DFT results

At the r2SCAN+rVV10 level, Cu2TiS3 [P2_1/m, #11] shows a m*_e (∥ layers) of 0.89 m_0, an electron effective mass m_n* (density of states) of 2.0 m_0, an effective density of states in the conduction band at 300 K of 7.1e+19 per cm³, an energy separation between the two lowest conduction bands of 0.03 eV, a m_h* of 1.3 m_0 and an in-plane hole effective mass of 0.90 m_0.